When hexagonal Rb3V2Br9 [P6_3/mmc] is calculated with r²SCAN+U+rVV10, the volume of the conventional unit cell (Z = 2) is 863.0 Å³ and the volume per atom is 30.82 Å³. When rhombohedral KTmS2 [R-3m] is calculated with r2SCAN meta-GGA, the volume of the conventional unit cell (hexagonal axes) is 303.4 Å³ and the number of atoms in the cell is 12.